Simulation summary

Within DFT (r2SCAN), RbCsS in No. 194 is found to have a cell volume of 214.4 Å³ and a number of atoms in the cell of 6.